crystal & space group & theory & result & measured \\
\hline
Ti3Pd4As4 & Pm & r2SCAN meta-GGA & shear modulus G 52.0 GPa; tensile modulus 139 GPa; Poisson's ratio (μ) 0.33; density ρ 7.86 g/cc; incompressibility K 135 GPa; universal elastic anisotropy index 0.30 & - \\
VFe$_2$Pd$_6$ & Fmmm, no. 69 & r2SCAN meta-GGA & shear modulus G 60.7 GPa; tensile modulus 163 GPa; Poisson's ratio (μ) 0.34; density ρ 10.4 g/cc; incompressibility K 169 GPa; universal elastic anisotropy index 1.4 & - \\
ScRu$_2$P$_2$ & I4/mmm, no. 139 & r2SCAN meta-GGA & shear modulus G 102 GPa; tensile modulus 261 GPa; Poisson's ratio (μ) 0.28; density ρ 6.99 g/cc; incompressibility K 198 GPa; universal elastic anisotropy index 0.38 & - \\
LiMg6GaO8 & P4/mmm & r2SCAN meta-GGA & shear modulus G 124 GPa; tensile modulus 297 GPa & - \\
ScPt$_8$ & I4/mmm, no. 139 & r2SCAN meta-GGA & shear modulus G 88.1 GPa; tensile modulus 236 GPa; Poisson's ratio (μ) 0.34; density ρ 19.1 g/cc; incompressibility K 246 GPa; universal elastic anisotropy index 0.37 & - \\
HfTa$_2$Au & P4/nmm, no. 129 & r2SCAN meta-GGA & shear modulus G 51 GPa; tensile modulus 139 GPa & - \\
Pu$_2$Rh$_2$In & P4/mbm, no. 127 & r2SCAN meta-GGA & shear modulus G 27.9 GPa; tensile modulus 76.8 GPa; Poisson's ratio (μ) 0.38; density ρ 12.6 g/cc; incompressibility K 103 GPa; universal elastic anisotropy index 0.30 & - \\
Na2TiGeO5 & P4/nmm & r2SCAN meta-GGA & shear modulus G 48.5 GPa; tensile modulus 124 GPa; Poisson's ratio (μ) 0.28; density ρ 3.61 g/cc; incompressibility K 90.6 GPa; universal elastic anisotropy index 0.24 & density = 3.56 g/cm³ (single crystal, X-ray density, X-ray diffraction) \\
CaNi$_2$In$_2$ & C2/m, no. 12 & r2SCAN meta-GGA & shear modulus G 27.4 GPa; tensile modulus 72.7 GPa; Poisson's ratio (μ) 0.33; density ρ 6.41 g/cc; incompressibility K 70.0 GPa; universal elastic anisotropy index 0.73 & - \\
CuAuSe4 & P21/m & r2SCAN meta-GGA & shear modulus G 23.7 GPa; tensile modulus 59.2 GPa; Poisson's ratio (μ) 0.25; density ρ 7.06 g/cc; incompressibility K 32.4 GPa; universal elastic anisotropy index 2.2 & - \\
aluminate sodalite Sr$_4$Al$_6$WO$_{16}$ & I$\bar{4}$3m, no. 217 & r2SCAN meta-GGA & shear modulus G 45.3 GPa; tensile modulus 116 GPa; Poisson's ratio (μ) 0.28; density ρ 3.65 g/cc; incompressibility K 85.8 GPa; universal elastic anisotropy index 0.71 & - \\
Ta7W & Im-3m & r2SCAN meta-GGA & shear modulus G 72 GPa; tensile modulus 194 GPa & - \\
Ruddlesden–Popper Sr$_2$LaMn$_2$O$_7$ & - & r²SCAN+U & shear modulus G 87.5 GPa; tensile modulus 221 GPa; Poisson's ratio (μ) 0.26; density ρ 5.92 g/cc; incompressibility K 153 GPa; universal elastic anisotropy index 0.01 & - \\
CsRh$_{10}$Al$_8$Te$_2$ & P4/mmm, no. 123 & r2SCAN meta-GGA & shear modulus G 60 GPa; tensile modulus 147 GPa & - \\
Zr$_2$PdAl$_3$ & R$\bar{3}$m, no. 166 & r2SCAN meta-GGA & shear modulus G 82.8 GPa; tensile modulus 206 GPa; Poisson's ratio (μ) 0.24; density ρ 5.89 g/cc; incompressibility K 132 GPa; universal elastic anisotropy index 0.02 & - \\
ZnGaAlO$_4$ & Imma, no. 74 & r²SCAN+rVV10 & shear modulus G 98 GPa; tensile modulus 254 GPa & - \\